| Formula | Space group | System | Theory | Result |
|---|---|---|---|---|
| Ca2TiMoO6 | P21/c | - | r2SCAN+U | electron effective mass perpendicular to the ab plane 0.75 mₑ; effective mass of electrons along the crystallographic b axis 1.3 mₑ; m<sub>e</sub>*[100] 1.4 mₑ |
| LaNiIO6 | P312 | at 600 K | r²SCAN | κ<sub>L</sub> 3.1 W/(m K); isotopically pure lattice thermal conductivity 3.2 W/(m K); lattice thermal conductivity at a grain size of 100 nm 2.6 W/(m K); lattice thermal diffusivity 1.1 mm²/s; heat capacity at constant volume (C<sub>v</sub>) 2.85 MJ/(m³ K); heat-capacity-weighted anharmonic linewidth (% of frequency) 3.0 |